DFT results

Compound; Symmetry; Theory; Mean width of the phonons, as a share of their frequency, at 300 K by the Boltzmann equation in r2SCAN [%]
triclinic Cs₅KTi₂O₇; P1̄, #2; Boltzmann equation in r²SCAN; 8.37